{"formula": "Ge2SiF8", "sg": "C2/m, monoclinic", "xc": "r2SCAN+rVV10", "fluorine 2p occupation number per atom": 5.6, "occupied F 2p band center relative to the valence band maximum [eV]": -3.80}
{"formula": "Rh2PdLi2O6", "sg": "C2/m, monoclinic", "xc": "r2SCAN shifted to the HSE06 gap", "theoretical excess of the optical onset over the energy gap [eV]": 0.05, "absorption threshold for vertical transitions at α = 10 μm⁻¹ [eV]": 2.37, "direct-transition absorption coefficient α(589 nm) [per μm]": 5.0, "theoretical maximum power conversion efficiency of a 0.5 μm thick solar cell from direct absorption [%]": 22.1}